Calculated properties

- SrPtIn [P21/m]: r2SCAN formation energy -0.9 eV per atom